Q: What does rev-vdW-DF2 give for PtSe (R-3m)?
A: The calculated density is 10.82 g cm⁻³ and the total density of states (TDOS) at E$_{F}$ is 0.611 per eV per atom.

Task: estimate the DFT (r2SCAN) result for SrCuS2O6 (P-1).
Answer: calculated density 3.73 g cm⁻³, energy above the convex hull of competing phases 70 meV atom⁻¹ and cohesive energy 4.64 eV atom⁻¹

Q: What does DFT (r2SCAN) give for Y10Rh3Pd27 (I4)?
A: The calculated density is 9.89 g cm⁻³, the energy above the convex hull of competing phases is 29 meV atom⁻¹, the cohesive energy is 5.03 eV atom⁻¹ and the total density of states (TDOS) at E$_{F}$ is 0.47 per eV per atom.

Q: What does DFT (r2SCAN) give for double perovskite Ca$_{2}$AlTaO$_{6}$?
A: The calculated density is 5.77 g cm⁻³, the energy above the convex hull of competing phases is -30 meV atom⁻¹ and the cohesive energy is 6.63 eV atom⁻¹.